1. IrNi2Sr [R3m]: r2SCAN unit cell volume (hexagonal axes) 237.4 Å³, number of formula units Z 3
2. Ge3Sc4 [I-43d]: r2SCAN cell volume V (Z = 4) 562.0 Å³